First-principles data

With DFT-r2SCAN, we obtain for RuYSi in P4/nmm, no. 129 a cell volume V of 115.1 Å³, a number of atoms in the cell of 6 and a volume per atom of 19.18 Å³.